DFT results

crystal & space group & functional & result \\
\hline
AgRh₂F₁₁ & I4/mcm, no. 140 & r2SCAN & field gradient Vzz (Ag) 3.95 ×10²¹ V/m²; field gradient's asymmetry (Ag) 0.00; field gradient Vzz (Rh) -4.08 ×10²¹ V/m²; field gradient's asymmetry (Rh) 0.28 \\
Y₂NiCu & P2₁/m, no. 11 & r2SCAN & field gradient Vzz (Ni) -3.70 ×10²¹ V/m²; field gradient's asymmetry (Ni) 0.30; quadrupole coupling size (Ni) 14.5 MHz; highest NQR line (Ni) 7.35 MHz; field gradient Vzz (Cu) -4.92 ×10²¹ V/m²; field gradient's asymmetry (Cu) 0.30 \\
MgCrRh₄In₂ & P4/mmm, no. 123 & r2SCAN & field gradient Vzz (Mg) -0.08 ×10²¹ V/m²; field gradient's asymmetry (Mg) 0.70; quadrupole coupling size (Mg) 0.362 MHz; highest NQR line (Mg) 0.101 MHz; field gradient Vzz (Cr) 0.42 ×10²¹ V/m²; field gradient's asymmetry (Cr) 0.95 \\
Ba₃MoO₆ & R3̄, no. 148 & r2SCAN & field gradient Vzz (Ba) 5.99 ×10²¹ V/m²; field gradient's asymmetry (Ba) 0.77; quadrupole coupling size (Ba) 34.2 MHz; highest NQR line (Ba) 18.7 MHz \\
CrPd2Pt & I-4m2 & r2SCAN & field gradient Vzz (Cr) -1.05 ×10²¹ V/m²; quadrupole coupling size (Cr) 3.80 MHz; highest NQR line (Cr) 1.92 MHz \\
cubic perovskite RbPbCl3 & Pm-3m & r2SCAN+rVV10 & field gradient Vzz (Rb) 0.00 ×10²¹ V/m²; field gradient Vzz (Pb) 0.00 ×10²¹ V/m²; field gradient Vzz (Cl) 7.37 ×10²¹ V/m²; field gradient's asymmetry (Cl) 0.00; quadrupole coupling size (Cl) 14.6 MHz; highest NQR line (Cl) 7.28 MHz \\
Mg₃Au₄ & R3̄, no. 148 & r2SCAN & field gradient Vzz (Mg) -0.39 ×10²¹ V/m²; field gradient's asymmetry (Mg) 0.36; quadrupole coupling size (Mg) 1.90 MHz; highest NQR line (Mg) 0.555 MHz \\
ScHfV2O6 & P1 & r2SCAN+U & field gradient Vzz (Sc) 2.32 ×10²¹ V/m²; field gradient's asymmetry (Sc) 0.27; quadrupole coupling size (Sc) 12.3 MHz; highest NQR line (Sc) 2.62 MHz; field gradient Vzz (Hf) 8.55 ×10²¹ V/m²; field gradient's asymmetry (Hf) 0.28 \\